Co$_{6}$FeMn (Amm2, orthorhombic)
functional: DFT-r2SCAN
net magnetic moment: 2.21 μB per atom

NdB (Cmcm, orthorhombic)
functional: DFT-r2SCAN
shear modulus: 28 GPa
Young's modulus: 73 GPa

Mn3Pd4Sn (I4/mmm)
functional: DFT-r2SCAN
elastic constant (C11): 184 GPa
elastic constant (C12): 95.1 GPa
elastic constant (C13): 127 GPa
elastic constant (C33): 182 GPa
elastic constant (C44): 84.9 GPa
elastic constant (C66): 67.8 GPa

L12 Pt$_{3}$V, +1.5% uniaxial strain along [001]
functional: r2SCAN+rVV10
remark: doubtful
mean Fermi velocity: 2.909 10⁵ m/s

Sr2SSe (P4/mmm)
functional: PBEsol on HSE06 bands+SOC
electron mobility at 300 K (mean over directions): 48.29 cm²/(V s)
electron mobility at 300 K (in the basal plane): 49.65 cm²/(V s)
electron mobility at 300 K (along c): 45.58 cm²/(V s)

SnAlF$_{5}$ (Immm, orthorhombic)
functional: DFT-r2SCAN
electrons per atom (filled shells, Al 3p): 0.5
band centre from the valence band top (filled shells, Al 3p): -5.31 eV
electrons per atom (filled shells, Sn 5s): 1.9
band centre from the valence band top (filled shells, Sn 5s): -3.01 eV
electrons per atom (filled shells, Sn 5p): 0.6
band centre from the valence band top (filled shells, Sn 5p): -5.03 eV

ZnSiN$_{2}$ (010)/Si (110) heterointerface
functional: r2SCAN+rVV10 with HSE06 band edges
valence offset (film less substrate): -2.33 eV
conduction offset (film less substrate): 1.43 eV

ZrHfGe$_{2}$O$_{8}$ (I$\bar{4}$m2, tetragonal)
functional: DFT-r2SCAN
electron density of states mass: 0.56 m_e
effective density of conduction states at 300 K: 1e+19 per cm³
distance to the next conduction band: 0.66 eV
hole mass: 2.6 m_e
hole density of states mass: 4.3 m_e
effective density of valence states at 300 K: 2.2e+20 per cm³

LiAgCrO4 (I-4)
functional: DFT-PBEsol
bulk modulus: 45 GPa

Ga$_{4}$RhNiY$_{2}$ (Amm2, orthorhombic)
functional: DFT-r2SCAN
elastic constant (C44): 30.8 GPa
elastic constant (C55): 55.1 GPa
elastic constant (C66): 88.4 GPa

NbAu$_{3}$Te$_{4}$ (P$\bar{3}$m1, trigonal)
functional: r2SCAN+rVV10
volume: 24.5 Å³ per atom

RuAgCs$_{2}$Cl$_{6}$ (P$\bar{3}$m1, trigonal)
functional: r2SCAN+rVV10
effective density of valence states at 300 K: 1.6e+20 per cm³
distance to the next valence band of its spin: 0.01 eV
distance to the valence top of the other spin: 0.32 eV

MoB$_{2}$ (P6$_{3}$/mmc, hexagonal)
functional: DFT-r2SCAN
elastic constant (C11): 601 GPa
elastic constant (C12): 129 GPa
elastic constant (C13): 166 GPa
elastic constant (C33): 697 GPa
elastic constant (C44): 232 GPa

chalcopyrite SnMgSb$_{2}$
functional: HSE06+SOC
undoped carriers of each sign (600 K): 2.7e+15 per cm³
undoped carriers of each sign (900 K): 1.4e+17 per cm³

P4mm BaTiO3(100) on R-3m MgAl2Se4(0001)
functional: r2SCAN+rVV10
work of separation: 0.314 J/m²
shortest distance across: 3.13 Å
interface dipole: 0.309 eV

beta-SiB$_{3}$, point defect Al$_\text{Si}$, site 8h at 0 0.15 0.0
functional: r2SCAN with HSE06 band edges
remark: further charges may be stable
emission width at 300 K (hole capture at charge -1): 0.32 eV

C14 CdCu$_{2}$
functional: DFT-r2SCAN
rms displacement along one axis at 298 K (Cu): 0.096 Å
rms displacement along one axis at 298 K (Cd): 0.099 Å

CeCsSiSe$_{4}$ (P2$_{1}$2$_{1}$2$_{1}$, orthorhombic)
functional: r2SCAN+rVV10
bulk over shear modulus: 1.85
longitudinal sound speed: 2.81 km/s
transverse sound speed: 1.58 km/s
mean sound speed: 1.76 km/s
Debye temperature: 167 K
minimum lattice thermal conductivity: 0.34 W/(m K)

C$_{6}$H$_{5}$Br$_{3}$Se (C2/c, monoclinic)
functional: r2SCAN+rVV10
energy above hull: 134 meV/atom
cohesive energy: 4.35 eV/atom
density: 2.79 g/cm³

CuBa$_{2}$NaH$_{6}$ (Fm$\bar{3}$m, cubic)
functional: DFT-HSE06
theoretical least direct gap: 1.69 eV
theoretical band gap with spin-orbit coupling: 1.69 eV

monolayer SnSe2 on NiAl(110)
functional: r2SCAN+rVV10 with HSE06 band edges
remark: the sheet didn't stay whole; this method failed a lab check: a barrier's change between two contacts, against spectra
electron barrier: 0.382 eV
hole barrier: 1.05 eV

TaEu$_{3}$O$_{6}$ (R$\bar{3}$, rhombohedral)
functional: DFT-r2SCAN
site moments (Eu): 6.43 μB

ZnCdTe$_{2}$ (Cm, monoclinic), point defect Te$_\text{i}$
functional: DFT-HSE06
transition level above valence band (+1/0): 0.35 eV
transition level below conduction band (+1/0): 1.49 eV

Mn2FeAl3 (P4/mmm)
functional: PET-OMat-S (machine-learned potential)
volume: 12.5 Å³ per atom